Simulation summary

| compound | space group | theory | electronic part of the relative permittivity (ε_el) | vibrational part of the static dielectric constant | optical index n | refractive index anisotropy (Δn) | reflectivity below the band gap | electronic polarizability [Å³ per formula unit] |
|---|---|---|---|---|---|---|---|---|
| CsCuS₄ | P2₁2₁2₁ | r²SCAN and r²SCAN+rVV10 | 5.04 | 1.83 | 2.25 | 0.652 | 0.147 | 20.9 |